Ti₃Pt₄Bi₄ (#121) by r²SCAN shifted to the HSE06 gap => ordinary index n_o at 589 nm (E ⊥ c) 5.33, index of refraction for c-polarized light (589 nm) 5.26
MnGa₄O₈ (#12), at T = 300 K by r²SCAN+U => frequency at 50% cumulative lattice thermal conductivity 83 cm^-1, frequency at 90% cumulative lattice thermal conductivity 217 cm^-1
FrCoTiOF₅ (#74) by r²SCAN+U => convex hull distance ΔE_hull 17 meV per atom, density 5.16 g/cm³, formation enthalpy with spin-orbit coupling -3.065 eV/atom
Hf₅Si₃ (#193) by PBEsol+SOC => phonon cutoff energy 47 meV
Sr2Bi3 (Pnna) by r²SCAN+rVV10 => Fermi-level density of states g(E_F) in the presence of SOC 0.30 per eV per atom
HfZr4N5 (I4/m) by DFT (r2SCAN) (remark: metallic, and in good metals electrons carry most of the heat) => B/G 1.70, longitudinal sound velocity v_L 7.48 km s⁻¹, transverse sound velocity 4.29 km s⁻¹, average acoustic velocity 4.77 km s⁻¹, Θ_D 620 K, κ_ph,min 1.7 W m-1 K-1
SrLa₂AlO (#123) by DFT-PBEsol => N(E) within ~0.4 eV of E_F 0.569 states/eV per atom
Y₂MnF₈ (#12) by r²SCAN+U shifted to the HSE06 gap => index of refraction at 589 nm along a principal axis tilted 40° from a 1.56, RI at 589 nm (20° from the c axis) 1.59, index of refraction along b at a wavelength of 589 nm 1.60
Ru₃Pt₃Ga (#156) by DFT (r2SCAN) => magnetic moment 0.00 μB per atom
Y2Te4O11 (C2/c), start: r²SCAN by GW (G0W0 from r²SCAN) => calculated band-gap energy 5.39 eV
SrNi₂O₄ (#11) by r²SCAN+U => V/N 12.0 Å^3/atom
Ta6WAl (Pm-3) by DFT (r2SCAN) => V/N 17.5 Å^3/atom